DFT results

We ran r²SCAN+rVV10 on C15H13Cl3EuN3O (P-1) and found that its enthalpy of formation is -0.3 eV/atom.
We ran PET-MAD-S 1.6 (machine-learned potential) on orthorhombic BeZn2S3 (Imm2) and found that its enthalpy of formation is -1.1 eV/atom.
We ran HSE06 hybrid DFT on tetragonal Nb3Pt5 (P4/mmm) and found that its enthalpy of formation is -0.7 eV/atom.
We ran r2SCAN meta-GGA on rhombohedral MoB3 (R-3m) and found that its enthalpy of formation is -0.3 eV/atom.
We ran r2SCAN meta-GGA on tetragonal Mg3RuPt12 (P4/mmm) and found that its enthalpy of formation is -0.5 eV/atom.
We ran r2SCAN meta-GGA on α-V2O5 (Pmmn) and found that its enthalpy of formation is -2.4 eV/atom. As measured, it has a formation enthalpy of -1600 kJ/mol, or -2.3 eV/atom (298 K).
When K2CrZr2S6 (C2/m) is calculated with r2SCAN meta-GGA, the enthalpy of formation is -1.6 eV/atom.
We ran WC on trigonal TiNb2CN2 (P-3m1) and found that its enthalpy of formation is -1.3 eV/atom.
When YPuO5 (C2/c) is calculated with r2SCAN meta-GGA, the enthalpy of formation is -2.9 eV/atom.
When NiNbAl2 (P4/mmm) is calculated with DFT (PBEsol), the enthalpy of formation is -0.4 eV/atom.
We ran HSE06 hybrid DFT on orthorhombic In2CuAu (Amm2) and found that its enthalpy of formation is -0.1 eV/atom.
We ran r2SCAN meta-GGA on tetragonal SrAg8Ga4 (I4/mmm) and found that its enthalpy of formation is -0.1 eV/atom.